DFT results

CaP₄ (space group #14) | r²SCAN | Pugh's ratio B/G 2.05 | longitudinal sound velocity v_L 6.10 km/s | transverse speed of sound 3.31 km/s | average sound velocity 3.70 km/s | T_D 386 K | κ_min 0.87 W m⁻¹ K⁻¹
AlInTe₂ (space group #140), n-type carriers | HSE06 + SOC | (S²σ/τ)_max at T = 300 K subject to abs(S) ≥ 100 μV/K 2.8 ×10¹⁰ W/(m K² s) | (S²σ/τ)_max at T = 600 K subject to abs(S) ≥ 100 μV/K 12 ×10¹⁰ W/(m K² s)